[r²SCAN] sodium scandium oxide Na3ScO3 (P63/mcm): magnetic moment = 0.00 μB per formula unit
[r²SCAN] CoSn3 intermetallic (Cmmm): magnetic moment = 1.41 μB per formula unit
[GGA-PBE] CrNbN2 (P4/mmm) (remark: another spin order may be lower): magnetic moment = 2.24 μB per formula unit
[r²SCAN] Co3Rh intermetallic (Fm-3m): magnetic moment = 7.0 μB per formula unit